First-principles data

When Ca6 Ni3 Pd2 Rh1 [Immm, orthorhombic] is calculated with hybrid DFT (HSE06), the cell volume (24 atoms) is 497.7 Å³. When Ce1 Cl8 Cu1 Li2 [P-1, triclinic] is calculated with r2SCAN+rVV10, the cell volume (12 atoms) is 273.6 Å³. We ran DFT-PBE on La1 Mn2 Si2 [I4/mmm, tetragonal] and found that its cell volume (10 atoms) is 170.9 Å³. We ran DFT-PBEsol on La2Co4MgZn [Amm2] and found that its cell volume is 303.8 Å³, its number of formula units Z is 2 and its volume per atom is 18.99 Å³.